First-principles data

[r2SCAN+rVV10] CaP(10-10) [P-62m]/Cu2CdSnTe4(101) [I-42m]: work per unit area to separate the interface into two free surfaces = 1.26 J/m2, shortest interatomic distance across the interface = 2.50 Å, interfacial dipole shift = -1.75 eV
[r2SCAN+rVV10] InGaSb2(100) [P-4m2] [zincblende (110)]/TiNb3O6(10-11) [R-3]: work per unit area to separate the interface into two free surfaces = 0.87 J/m2, shortest interatomic distance across the interface = 2.15 Å, interfacial dipole shift = 0.01 eV
[r2SCAN+rVV10] P3121 IrGe4(0001) on Fm-3m K2Pt(111) (remark: this method failed a lab check: work of separation): work per unit area to separate the interface into two free surfaces = 1.40 J/m2
[r2SCAN+rVV10] P-4m2 AlInP2(112) [zincblende (110)] on I-42d ZnSnAs2(110), fit 3: reversible work per unit area to separate the interface into two free surfaces = 1.71 J/m2, shortest interatomic distance across the interface = 2.35 Å, potential step due to the interface dipole = 0.00 eV
[r2SCAN+rVV10] W(110) on top of VN(110) (rock salt structure): reversible work per unit area to separate the interface into two free surfaces = 4.43 J/m2, work of adhesion (lesser of the work of separation and twice the metal surface energy) = 4.43 J/m2, wetting angle = 82.4 deg, interfacial distance = 1.62 Å
[r2SCAN+rVV10] NaYS2(10-14) [R-3m]/GaAs(110) [F-43m], fit 4: work per unit area to separate the interface into two free surfaces = 0.530 J/m2, shortest interatomic distance across the interface = 2.48 Å, interfacial dipole shift = -0.913 eV
[r2SCAN+rVV10] Pd(001) on W-ended WC(0001) (tungsten carbide structure): reversible work per unit area to separate the interface into two free surfaces = 5.52 J/m2, work of adhesion (lesser of the work of separation and twice the metal surface energy) = 4.20 J/m2, wetting angle = 0 deg, interfacial distance = 2.09 Å
[r2SCAN+rVV10] Os(0001) on top of WB(112) (α-MoB structure): reversible work per unit area to separate the interface into two free surfaces = 5.18 J/m2, work of adhesion (lesser of the work of separation and twice the metal surface energy) = 5.18 J/m2, wetting angle = 65 deg, interfacial distance = 1.70 Å
[r2SCAN+rVV10] PdGa(100) [P213]/InBr(010) [Cmcm] (remark: this method failed a lab check: work of separation): work per unit area to separate the interface into two free surfaces = 0.68 J/m2
[r2SCAN+rVV10] two-layer HfZrS6 slab (remark: this method failed a lab check: work of separation): energy per unit area required to separate the layers = 0.325 J/m2
[r2SCAN+rVV10] Nb2B3(010) [Cmcm]/SrTiO3(110) [Pm-3m] (remark: this method failed a lab check: work of separation): work per unit area to separate the interface into two free surfaces = 2.31 J/m2
[r2SCAN+rVV10] Ni3S2(10-11) [R32]/NiGe(001) [Pnma]: work per unit area to separate the interface into two free surfaces = 1.56 J/m2, shortest interatomic distance across the interface = 2.27 Å, contact potential difference Φ(Ni3S2) − Φ(NiGe) = 0.189 eV
[r2SCAN+rVV10] P-6m2 MoP(10-11) on R-3c Al2O3(0001) (remark: this method failed a lab check: work of separation): work per unit area to separate the interface into two free surfaces = 1.42 J/m2
[r2SCAN+rVV10] Cu3Au(100) [Pm-3m]/Co2Si(001) [Pnma]: work per unit area to separate the interface into two free surfaces = 3.33 J/m2, shortest interatomic distance across the interface = 2.24 Å, contact potential difference Φ(Cu3Au) − Φ(Co2Si) = -0.137 eV
[r2SCAN+rVV10] Li(110) [Im-3m]/PdGe(011) [Pnma], fit 3: work per unit area to separate the interface into two free surfaces = 2.09 J/m2, shortest interatomic distance across the interface = 2.49 Å, contact potential difference Φ(Li) − Φ(PdGe) = -1.54 eV
[r2SCAN+rVV10] Th(111) [Fm-3m]/HfS2(0001) [P-3m1] (remark: this method failed a lab check: work of separation): work per unit area to separate the interface into two free surfaces = 2.00 J/m2
[r2SCAN+rVV10] Ga2AsP(001) [P-4m2] [zincblende (100)]/BaMoO4(001) [I41/a]: work per unit area to separate the interface into two free surfaces = 0.83 J/m2, shortest interatomic distance across the interface = 2.10 Å, interfacial dipole shift = 1.61 eV
[r2SCAN+rVV10] NbSi2(0001) [P6222]/As2Se3(010) [P21/c] (remark: this method failed a lab check: work of separation): work per unit area to separate the interface into two free surfaces = 1.57 J/m2
[r2SCAN+rVV10] Bi2O2Se(101) [I4/mmm]/RbYS2(11-20) [R-3m]: work per unit area to separate the interface into two free surfaces = 0.730 J/m2, shortest interatomic distance across the interface = 2.16 Å, interfacial dipole shift = -0.131 eV
[r2SCAN+rVV10] SnO2(100) [P42/mnm]/MoTe2(0001) [P63/mmc]: work per unit area to separate the interface into two free surfaces = 0.38 J/m2, shortest interatomic distance across the interface = 3.18 Å, interfacial dipole shift = 0.95 eV
[r2SCAN+rVV10] I4/mmm Pt2Si(100) on Fm-3m TiC(100): work per unit area to separate the interface into two free surfaces = 2.53 J/m2, shortest interatomic distance across the interface = 1.85 Å, contact potential difference Φ(Pt2Si) − Φ(TiC) = 0.80 eV
[r2SCAN+rVV10] AlB2(10-11) [P6/mmm]/Cu(110) [Fm-3m], fit 4: work per unit area to separate the interface into two free surfaces = 2.64 J/m2, shortest interatomic distance across the interface = 2.09 Å, contact potential difference Φ(AlB2) − Φ(Cu) = -0.115 eV
[r2SCAN+rVV10] GeSe(100) [Pnma]/La2O2Te(101) [I4/mmm]: work per unit area to separate the interface into two free surfaces = 0.48 J/m2, shortest interatomic distance across the interface = 2.99 Å, interfacial dipole shift = 1.12 eV
[r2SCAN+rVV10] Rh2P(100) [Fm-3m]/Hf(0001) [P63/mmc]: work per unit area to separate the interface into two free surfaces = 5.94 J/m2, shortest interatomic distance across the interface = 2.56 Å, contact potential difference Φ(Rh2P) − Φ(Hf) = 0.26 eV